DFT results

r²SCAN run on La2Cu7Zn2Al (space group P2/m, monoclinic) finished: quadrupole coupling size (Zn) = 8.92 MHz, highest NQR line (Zn) = 2.64 MHz, field gradient Vzz (Al) = 1.19 ×10²¹ V/m², field gradient's asymmetry (Al) = 0.51, quadrupole coupling size (Al) = 4.21 MHz, highest NQR line (Al) = 1.21 MHz
r²SCAN run on LiBeBO3 (space group P-1, triclinic) finished: isochoric specific heat at 298 K = 1.12 J/(g K)
GGA-PBEsol run on TiCrIr2 (space group I4/mmm, tetragonal) finished: density = 14.50 g/cm³, energy above competing phases = 115 meV/atom, states at Fermi level = 0.63 per eV per atom
r²SCAN run on Pd2SnGe (space group Pmc21) finished: permittivity at 633 nm (ε1) = -1.2, permittivity at 633 nm (ε2) = 26
r²SCAN+rVV10 run on In2HfI4Br2 (space group C2/m, monoclinic) finished: distance to the next valence band = 0.24 eV
r²SCAN run on SrLa5N6 (space group C2/m, monoclinic) finished: interband ε2 (0.5 eV) = 5.8, interband ε2 (0.75 eV) = 1.8, interband ε2 (1 eV) = 0.72, interband ε2 (1.25 eV) = 1.8, interband ε2 (1.5 eV) = 3.5, interband ε2 (2 eV) = 3.7
r²SCAN+rVV10 run on Sm(HSeO3)(SeO3)·2H2O (space group P212121, orthorhombic) finished: nearest neighbours (H–O) = 0.97 Å, nearest neighbours (Se–O) = 1.67 Å, nearest neighbours (Sm–O) = 2.29 Å
r²SCAN run on TiCoBi (space group F-43m, cubic) finished: largest Pockels coefficient = 1.22 pm/V, largest n3r = 112 pm/V, largest n3r over the permittivity along the field = 3.50 pm/V, refractive index = 4.517
r²SCAN+U run on LiInUCl6 (space group P-31c, trigonal) finished: formation energy = -1.84 eV/atom
r²SCAN run on CuRhSnS4 (space group Imma, orthorhombic), (011) surface, Sn termination above Cu and, on the other side, Cu termination above 4 S finished: mean surface energy = 0.57 J/m², mean tensile surface stress averaged over directions = 0.2 N/m
GW (G0W0 from HSE06) run on ordered CsBa0.5Sr0.5TeF (space group P4mm, tetragonal), at 6 GPa finished: computed smallest direct gap = 2.579 eV
r²SCAN run on CeCuSbH (space group P3m1, trigonal) finished: electron mass (in the ab plane) = 4.0 m_e, electron mass (along c) = 3.0 m_e
r²SCAN run on V5Mo4Ru (space group P4/mmm, tetragonal) finished: states at the Fermi level = 0.55 per eV per atom
r²SCAN run on BaMg3(CO3)4 (space group R32, rhombohedral) finished: mean Bader charge (Ba) = 1.65 e, mean Bader charge (Mg) = 1.79 e, mean Bader charge (C) = 2.38 e, mean Bader charge (O) = -1.38 e
r²SCAN+rVV10 with HSE06 band edges run on tetragonal AgInSe2(110)/cubic InAs(110) stack (remark: not checked against measurements) finished: valence offset (film less substrate) = -0.46 eV, conduction offset (film less substrate) = 0.13 eV
r²SCAN run on cobalt distannide (space group C2/m, monoclinic) finished: interband ε2 (0.5 eV) = 48, interband ε2 (0.75 eV) = 48, interband ε2 (1 eV) = 40, interband ε2 (1.25 eV) = 32, interband ε2 (1.5 eV) = 25, interband ε2 (2 eV) = 20
r²SCAN run on Rh2Au3Zn4 (space group P-3m1, trigonal) finished: states at the Fermi level = 0.23 per eV per atom
PET-OMat-S (machine-learned potential) run on ordered ScTe0.5S0.5 (space group R3m, rhombohedral), -2% biaxial strain in the (11-20) plane finished: lowest optical phonon at the zone centre (negative if imaginary) = 145.8 cm⁻¹
GGA-PBEsol run on ordered ZrTiSi0.25Ge0.75 (space group I4mm, tetragonal) finished: bulk modulus = 139 GPa
r²SCAN run on scheelite-type calcium selenate, at 600 K finished: lattice thermal conductivity within one 100 nm grain (a) = 2.3 W/(m K), lattice thermal conductivity within one 100 nm grain (b) = 2.3 W/(m K), lattice thermal conductivity within one 100 nm grain (c) = 1.8 W/(m K)
r²SCAN run on Gd4VO4Se4 (space group C2/m, monoclinic) finished: volume = 19.5 Å³/atom
r²SCAN with HSE06 band edges run on MoTa on amorphous SiO2 (remark: a learned potential made the glass; doubtful) finished: hole barrier = 5.31 eV
r²SCAN+rVV10 run on C19H13IN2O2 (space group P21, monoclinic) finished: electrons per atom (filled shells, C 2p) = 2.7, band centre from the valence band top (filled shells, C 2p) = -5.03 eV, electrons per atom (filled shells, H 1s) = 0.7, band centre from the valence band top (filled shells, H 1s) = -5.65 eV, electrons per atom (filled shells, O 2p) = 4.6, band centre from the valence band top (filled shells, O 2p) = -3.81 eV
r²SCAN run on VFeRuAl (space group F-43m, cubic), at 600 K finished: lattice thermal conductivity = 20 W/(m K), isotopically pure lattice thermal conductivity = 21 W/(m K), lattice thermal conductivity in 100 nm grains = 14 W/(m K), lattice thermal diffusivity = 6.2 mm²/s, isochoric heat capacity = 3.23 MJ/(m³ K), heat capacity weighted anharmonic linewidth percent of frequency = 0.63
r²SCAN+rVV10 run on Bi2Sn2Te5 (space group P-3m1), at 300 K finished: median speed (heat carriers along the best direction) = 0.91 km/s, median lifetime (heat carriers along the best direction) = 11 ps
r²SCAN+U run on V4O7F5 (space group P1, triclinic) finished: volume = 12.2 Å³/atom
r²SCAN+U shifted to the HSE06 gap run on Li6CoO4 (space group P42/nmc, tetragonal) finished: refractive index at 589 nm (across c) = 1.75, refractive index at 589 nm (along c) = 1.72
HSE run on K3Zr(SO4)F5·H2O (space group P21/c, monoclinic), (021) surface, H (out of K2FH) termination above O (out of OF), K, H, F (out of OF), OF, KOF, OF, K2F (out of K2FH) and S, from the bulk band edges finished: surface electron affinity = 0.42 eV
r²SCAN run on Hf3NiRh2Al3 (space group P-62m, hexagonal) finished: states at the Fermi level per eV per atom of its element (Hf 5d) = 0.60, states at the Fermi level per eV per atom of its element (Ni 3d) = 0.42, states at the Fermi level per eV per atom of its element (Rh 4d) = 0.52, states at the Fermi level per eV per atom of its element (Al 3p) = 0.44
r²SCAN run on Pd4InGe (space group Pmc21, orthorhombic), (102) surface finished: surface energy = 1.25 J/m2
N12 run on CoCuIn (space group Cmcm, orthorhombic), substitutional Pt impurity at the Co site, 1 in 8 finished: density of states within about 0.4 eV of the Fermi level = 0.719 states/eV per atom, spin polarisation near the Fermi level = -4.19 %, net spin moment of the cell = 0.740 μB, largest spin moment on one atom = 1.234 μB
DD-RSH-CAM run on C4H2N4S4 (space group C2/c, monoclinic), at 1.5 GPa finished: computed smallest direct gap = 5.713 eV